HfNb3Zn8 (space group P3m1)
functional: r²SCAN
energy above hull: 15 meV/atom
cohesive energy: 3.35 eV/atom
states at Fermi level: 0.49 per eV per atom
unenhanced Sommerfeld coefficient: 13.8 mJ/(mol K²)
density: 8.98 g/cm³
formation energy with spin-orbit coupling: -0.231 eV/atom

YMn4Se8 (space group R-3m)
functional: r²SCAN
energy above hull: 62 meV/atom
cohesive energy: 3.83 eV/atom
states at Fermi level: 0.36 per eV per atom
unenhanced Sommerfeld coefficient: 10.9 mJ/(mol K²)
density: 4.93 g/cm³

In2Pu2Br7 (space group Cmmm)
functional: r²SCAN+rVV10
energy above hull: 64 meV/atom
cohesive energy: 3.58 eV/atom
states at Fermi level: 0.73 per eV per atom
unenhanced Sommerfeld coefficient: 18.8 mJ/(mol K²)
density: 5.71 g/cm³
formation energy with spin-orbit coupling: -1.432 eV/atom

Sc2Hf2Zr5 (space group C2/m)
functional: r²SCAN
energy above hull: 90 meV/atom
cohesive energy: 5.40 eV/atom
states at Fermi level: 1.37 per eV per atom
unenhanced Sommerfeld coefficient: 28.98 mJ/(mol K²)
density: 7.14 g/cm³
formation energy with spin-orbit coupling: 0.064 eV/atom

YRh2P (space group Cmcm)
functional: r²SCAN
energy above hull: 0.0 meV/atom
cohesive energy: 5.77 eV/atom
states at Fermi level: 0.40 per eV per atom
unenhanced Sommerfeld coefficient: 3.76 mJ/(mol K²)
density: 7.96 g/cm³

Zn17Al2 (space group R-3m)
functional: r²SCAN
energy above hull: 113 meV/atom
cohesive energy: 1.58 eV/atom
states at Fermi level: 0.32 per eV per atom
unenhanced Sommerfeld coefficient: 14.2 mJ/(mol K²)
density: 6.58 g/cm³

La4NiAl (space group P21/m)
functional: r²SCAN
energy above hull: 58 meV/atom
cohesive energy: 4.22 eV/atom
states at Fermi level: 0.95 per eV per atom
unenhanced Sommerfeld coefficient: 13.44 mJ/(mol K²)
density: 6.12 g/cm³

YCuIn (space group P63/mmc)
functional: r²SCAN
energy above hull: 56 meV/atom
cohesive energy: 3.91 eV/atom
states at Fermi level: 0.49 per eV per atom
unenhanced Sommerfeld coefficient: 3.45 mJ/(mol K²)
density: 6.86 g/cm³

Ag2In (space group I4/mmm)
functional: r²SCAN
energy above hull: 29 meV/atom
cohesive energy: 2.74 eV/atom
states at Fermi level: 0.26 per eV per atom
unenhanced Sommerfeld coefficient: 1.86 mJ/(mol K²)
density: 9.60 g/cm³

MnNi15Zn4 (space group P4/mmm)
functional: r²SCAN
energy above hull: 19 meV/atom
cohesive energy: 4.07 eV/atom
states at Fermi level: 0.65 per eV per atom
unenhanced Sommerfeld coefficient: 30.6 mJ/(mol K²)
density: 9.01 g/cm³

Sr5Ir2Ga5 (space group C2/m)
functional: r²SCAN
energy above hull: 109 meV/atom
cohesive energy: 3.57 eV/atom
states at Fermi level: 0.70 per eV per atom
unenhanced Sommerfeld coefficient: 19.9 mJ/(mol K²)
density: 5.86 g/cm³
formation energy with spin-orbit coupling: -0.443 eV/atom

YIrPO (space group P4/nmm)
functional: r²SCAN
energy above hull: 44 meV/atom
cohesive energy: 6.53 eV/atom
states at Fermi level: 0.22 per eV per atom
unenhanced Sommerfeld coefficient: 2.04 mJ/(mol K²)
density: 8.73 g/cm³
formation energy with spin-orbit coupling: -2.148 eV/atom

Mg4VPd15 (space group P4/mmm)
functional: r²SCAN
energy above hull: 9 meV/atom
cohesive energy: 4.08 eV/atom
states at Fermi level: 0.89 per eV per atom
unenhanced Sommerfeld coefficient: 41.8 mJ/(mol K²)
density: 9.63 g/cm³

Nb3Se4 (space group P63/m)
functional: r²SCAN
energy above hull: 0.0 meV/atom
cohesive energy: 5.23 eV/atom
states at Fermi level: 0.46 per eV per atom
unenhanced Sommerfeld coefficient: 7.56 mJ/(mol K²)
density: 6.41 g/cm³
expt.: Sommerfeld coefficient = 21.42 mJ/(mol K²)

K4Ag3Br10 (space group I4/mmm)
functional: r²SCAN+rVV10
energy above hull: 22 meV/atom
cohesive energy: 2.75 eV/atom
states at Fermi level: 0.29 per eV per atom
unenhanced Sommerfeld coefficient: 11.6 mJ/(mol K²)
density: 4.06 g/cm³

V6Cr5Ga (space group Immm)
functional: r²SCAN
energy above hull: 64 meV/atom
cohesive energy: 4.06 eV/atom
states at Fermi level: 0.89 per eV per atom
unenhanced Sommerfeld coefficient: 25.2 mJ/(mol K²)
density: 6.81 g/cm³

Hf2RuGe2 (space group P4/mbm)
functional: r²SCAN
energy above hull: 38 meV/atom
cohesive energy: 6.08 eV/atom
states at Fermi level: 0.28 per eV per atom
unenhanced Sommerfeld coefficient: 3.25 mJ/(mol K²)
density: 11.78 g/cm³
formation energy with spin-orbit coupling: -0.729 eV/atom

Cu5Ga (space group C2/m)
functional: r²SCAN
energy above hull: 7 meV/atom
cohesive energy: 3.79 eV/atom
states at Fermi level: 0.29 per eV per atom
unenhanced Sommerfeld coefficient: 4.08 mJ/(mol K²)
density: 9.00 g/cm³

K3AgCu2Cl8 (space group P-3m1)
functional: r²SCAN+rVV10
energy above hull: 66 meV/atom
cohesive energy: 3.14 eV/atom
states at Fermi level: 0.41 per eV per atom
unenhanced Sommerfeld coefficient: 13.4 mJ/(mol K²)
density: 2.90 g/cm³

SrAgIn (space group Imm2)
functional: r²SCAN
energy above hull: 0.0 meV/atom
cohesive energy: 2.81 eV/atom
states at Fermi level: 0.50 per eV per atom
unenhanced Sommerfeld coefficient: 3.54 mJ/(mol K²)
density: 6.23 g/cm³

Pd12SnBi3 (space group P4/mmm)
functional: r²SCAN
energy above hull: 21 meV/atom
cohesive energy: 3.99 eV/atom
states at Fermi level: 0.69 per eV per atom
unenhanced Sommerfeld coefficient: 25.9 mJ/(mol K²)
density: 12.39 g/cm³
formation energy with spin-orbit coupling: -0.243 eV/atom

Sr2In3Bi2 (space group C2/m)
functional: r²SCAN+rVV10
energy above hull: 114 meV/atom
cohesive energy: 2.93 eV/atom
states at Fermi level: 0.41 per eV per atom
unenhanced Sommerfeld coefficient: 6.86 mJ/(mol K²)
density: 7.02 g/cm³
formation energy with spin-orbit coupling: -0.512 eV/atom

ZrPd9Te2 (space group P4/mmm)
functional: r²SCAN
energy above hull: 79 meV/atom
cohesive energy: 4.33 eV/atom
states at Fermi level: 0.56 per eV per atom
unenhanced Sommerfeld coefficient: 15.8 mJ/(mol K²)
density: 10.84 g/cm³
formation energy with spin-orbit coupling: -0.395 eV/atom

Y8RhCu2 (space group C2/m)
functional: r²SCAN
energy above hull: 42 meV/atom
cohesive energy: 4.43 eV/atom
states at Fermi level: 0.69 per eV per atom
unenhanced Sommerfeld coefficient: 17.8 mJ/(mol K²)
density: 5.49 g/cm³

Sc2Rh3Au3 (space group Pmmm)
functional: r²SCAN
energy above hull: 0.0 meV/atom
cohesive energy: 5.04 eV/atom
states at Fermi level: 0.84 per eV per atom
unenhanced Sommerfeld coefficient: 15.84 mJ/(mol K²)
density: 12.76 g/cm³
formation energy with spin-orbit coupling: -0.725 eV/atom

Y2Ni2Ga (space group Cmmm)
functional: r²SCAN
energy above hull: 25 meV/atom
cohesive energy: 4.61 eV/atom
states at Fermi level: 0.54 per eV per atom
unenhanced Sommerfeld coefficient: 6.35 mJ/(mol K²)
density: 6.40 g/cm³

Nb5V (space group Cmmm)
functional: r²SCAN
energy above hull: 34 meV/atom
cohesive energy: 6.12 eV/atom
states at Fermi level: 1.17 per eV per atom
unenhanced Sommerfeld coefficient: 16.50 mJ/(mol K²)
density: 8.16 g/cm³

BaTa4S8 (space group P-1)
functional: r²SCAN+rVV10
energy above hull: 45 meV/atom
cohesive energy: 6.08 eV/atom
states at Fermi level: 0.37 per eV per atom
unenhanced Sommerfeld coefficient: 11.4 mJ/(mol K²)
density: 6.90 g/cm³
formation energy with spin-orbit coupling: -1.443 eV/atom

Au8Sn2Bi (space group C2/m)
functional: r²SCAN
energy above hull: 69 meV/atom
cohesive energy: 3.27 eV/atom
states at Fermi level: 0.37 per eV per atom
unenhanced Sommerfeld coefficient: 9.7 mJ/(mol K²)
density: 14.63 g/cm³
formation energy with spin-orbit coupling: 0.031 eV/atom

Hf2MoAl (space group Fm-3m)
functional: r²SCAN
energy above hull: 45 meV/atom
cohesive energy: 5.76 eV/atom
states at Fermi level: 0.56 per eV per atom
unenhanced Sommerfeld coefficient: 5.28 mJ/(mol K²)
density: 10.77 g/cm³
formation energy with spin-orbit coupling: -0.285 eV/atom

Cu8Sn (space group I4/mmm)
functional: r²SCAN
energy above hull: 39 meV/atom
cohesive energy: 3.79 eV/atom
states at Fermi level: 0.29 per eV per atom
unenhanced Sommerfeld coefficient: 6.03 mJ/(mol K²)
density: 9.19 g/cm³
formation energy with spin-orbit coupling: 0.040 eV/atom

Hf6RuAl2 (space group P-62m)
functional: r²SCAN
energy above hull: 43 meV/atom
cohesive energy: 6.12 eV/atom
states at Fermi level: 0.92 per eV per atom
unenhanced Sommerfeld coefficient: 19.53 mJ/(mol K²)
density: 11.39 g/cm³
formation energy with spin-orbit coupling: -0.385 eV/atom